* CdMgSSe [Pmm2, #25]: DFT (PBE) unit cell volume 105.1 Å³, number of formula units Z 1, volume per atom 26.26 Å³
* CoNiIn<sub>12</sub> [I4/mmm, #139]: PET-OMat-S (machine-learned potential) unit cell volume 675.5 Å³, number of formula units Z 2